DFT results

According to DFT (PBEsol), monoclinic Ti4Ga2S (space group #12) has a unit cell volume of 219.7 Å³ and a number of formula units Z of 2.